Computed values

crystal; space group; case; observed; theory; remark; result
monoclinic Ga2AlAsSe3; Cm, no. 8; element: Se; -; r²SCAN, harmonic, at constant volume; -; harmonic heat capacity at 298 K by r2SCAN 161.0 J/(mol K)
glassy Ta-Zr-O (cation ratio Ta:Zr = 70:30); -; -; -; r²SCAN+rVV10; a learned potential made the glass; "vibrational entropy at 300 K 2.39 k_B per atom; zero-point energy 70.9 meV/atom"
tetragonal VCr3Ni12; P4/mmm, no. 123; -; -; DFT-r2SCAN; -; "energy above hull 20 meV/atom; cohesive energy 4.47 eV/atom; states at Fermi level 0.86 per eV per atom; unenhanced Sommerfeld coefficient 32.5 mJ/(mol K²); density 8.61 g/cm³"
Fe; P6/mmm; (11-20) surface, 7.6 Å film; -; PBEsol+DMFT; -; electronic heat capacity coefficient γ 10.71 mJ/(mol K²)
trigonal GaAl2PSb2; P3m1, no. 156; -; -; DFT-PBEsol; -; entropy at 298.15 K 188.88 J/(mol K)
cubic TiMo3; Fm-3m, no. 225; -; -; PBEsol+DMFT; -; electronic heat capacity coefficient γ 8.484 mJ/(mol K²)
orthoferrite YFeO3; -; -; -; r²SCAN+U; -; "isochoric heat capacity (50 K) 11.5 J/(mol K); isochoric heat capacity (100 K) 37.5 J/(mol K); isochoric heat capacity (200 K) 78.5 J/(mol K); isochoric heat capacity (298 K) 98.5 J/(mol K); isochoric heat capacity (600 K) 117.0 J/(mol K); isochoric heat capacity (1000 K) 122.0 J/(mol K)"
orthorhombic Zr3O3N2; Cmcm, no. 63; -; -; DFT-r2SCAN; -; "isochoric heat capacity (50 K) 16.8 J/(mol K); isochoric heat capacity (100 K) 56.0 J/(mol K); isochoric heat capacity (200 K) 116.8 J/(mol K); isochoric heat capacity (298 K) 149.6 J/(mol K); isochoric heat capacity (600 K) 184.0 J/(mol K); isochoric heat capacity (1000 K) 193.6 J/(mol K)"
tetragonal RuIr2Co; P4/mmm, no. 123; -; -; PBEsol+DMFT; -; electronic heat capacity coefficient γ 17.772 mJ/(mol K²)
glassy Zr-Nb-O (cation ratio Zr:Nb = 77:23); -; -; -; r²SCAN+rVV10; a learned potential made the glass; "vibrational entropy at 300 K 2.26 k_B per atom; zero-point energy 69.4 meV/atom"
full-Heusler MgPd2Sb; -; -; -; DFT-r2SCAN; -; "energy above hull 31 meV/atom; cohesive energy 3.71 eV/atom; states at Fermi level 0.30 per eV per atom; unenhanced Sommerfeld coefficient 2.80 mJ/(mol K²); density 8.72 g/cm³; formation energy with spin-orbit coupling -0.584 eV/atom"
monoclinic Eu2Cd2As3; C2/m, no. 12; -; -; r²SCAN+rVV10; -; "energy above hull 6 meV/atom; cohesive energy 3.32 eV/atom; states at Fermi level 0.13 per eV per atom; unenhanced Sommerfeld coefficient 2.17 mJ/(mol K²); density 7.22 g/cm³"
tetragonal Ti3HfCu2; P4/mmm, no. 123; -; -; PBEsol+DMFT; -; electronic heat capacity coefficient γ 35.196 mJ/(mol K²)
orthorhombic Ni14RhGa; Amm2, no. 38; -; -; DFT-r2SCAN; -; "energy above hull 53 meV/atom; cohesive energy 4.63 eV/atom; states at Fermi level 1.13 per eV per atom; unenhanced Sommerfeld coefficient 42.7 mJ/(mol K²); density 9.43 g/cm³"
monoclinic BaPdSi; P21/c, no. 14; -; -; DFT-r2SCAN; -; "energy above hull 43 meV/atom; cohesive energy 4.36 eV/atom; states at Fermi level 0.37 per eV per atom; unenhanced Sommerfeld coefficient 2.61 mJ/(mol K²); density 5.82 g/cm³"
monoclinic La4IrIn2; C2/m, no. 12; -; -; DFT-r2SCAN; -; "energy above hull 34 meV/atom; cohesive energy 4.59 eV/atom; states at Fermi level 1.02 per eV per atom; unenhanced Sommerfeld coefficient 16.73 mJ/(mol K²); density 7.30 g/cm³; formation energy with spin-orbit coupling -0.636 eV/atom"
hexagonal YNiSb; P63/mmc, no. 194; -; -; DFT-r2SCAN; -; "energy above hull 91 meV/atom; cohesive energy 4.67 eV/atom; states at Fermi level 0.42 per eV per atom; unenhanced Sommerfeld coefficient 2.97 mJ/(mol K²); density 7.08 g/cm³; formation energy with spin-orbit coupling -0.898 eV/atom"
tetragonal zinc tin arsenide (ZnSnAs2); P-4m2, no. 115; -; ZnSnAs2 (I-42d): standard entropy = 163.7 J/(mol K); r²SCAN+rVV10; -; "vibrational entropy (50 K) 21.2 J/(mol K); vibrational entropy (100 K) 54.8 J/(mol K); vibrational entropy (200 K) 108.8 J/(mol K); vibrational entropy (298 K) 145.2 J/(mol K); vibrational entropy (600 K) 212.8 J/(mol K); vibrational entropy (1000 K) 263.2 J/(mol K)"
orthorhombic Ba3ZnGa2; Cmmm, no. 65; -; -; DFT-r2SCAN; -; "energy above hull 103 meV/atom; cohesive energy 2.50 eV/atom; states at Fermi level 0.76 per eV per atom; unenhanced Sommerfeld coefficient 10.68 mJ/(mol K²); density 5.04 g/cm³"
W2Ir9Pt; P4/mmm; -; -; DFT-r2SCAN; -; "energy above hull 20 meV/atom; cohesive energy 7.38 eV/atom; states at Fermi level 0.56 per eV per atom; unenhanced Sommerfeld coefficient 16.0 mJ/(mol K²); density 21.87 g/cm³; formation energy with spin-orbit coupling -0.224 eV/atom"
orthorhombic NbCo2B4; Immm, no. 71; -; -; PBEsol+DMFT at 600 K with a fixed double counting; -; "magnetic ions' share of the states at the poorer edge of the gap by DMFT, taken as 0 if there is no gap or a wide band sets it 0.00 %; electronic heat capacity coefficient by DMFT 6.02 mJ/(mol K²)"
NbMn2 Laves phase; -; -; -; DFT-r2SCAN; -; "energy above hull 0.0 meV/atom; cohesive energy 4.35 eV/atom; states at Fermi level 0.78 per eV per atom; unenhanced Sommerfeld coefficient 5.49 mJ/(mol K²); density 7.65 g/cm³"
tetragonal V4Ga5Al; P4/m, no. 83; -; -; DFT-r2SCAN; -; "energy above hull 64 meV/atom; cohesive energy 3.89 eV/atom; states at Fermi level 0.47 per eV per atom; unenhanced Sommerfeld coefficient 11.1 mJ/(mol K²); density 6.70 g/cm³"
Mo2P3; P-6m2; +1.5% biaxial strain in the (0001) plane; -; PBEsol+DMFT; -; electronic heat capacity coefficient γ 2.705 mJ/(mol K²)